First-principles data

- SeO2 in Cc, no. 9: r²SCAN+rVV10 closest Se–O contact distance 1.61 angstrom
- La6Rh2O in P2_1/c, no. 14: r2SCAN La-5d N(EF) per eV per La atom 0.86, La-4f N(EF) per eV per La atom 0.080, Rh-4d N(EF) per eV per Rh atom 0.25, O-2p N(EF) per eV per O atom 0.054
- Hg(OH)F in P212121: r²SCAN with spin–orbit coupling 900 K thermoelectric power (TEP) without doping -644 μV K⁻¹
- VRuBe4 in F-43m, no. 216: r2SCAN magnetic moment 0.00 Bohr magnetons per atom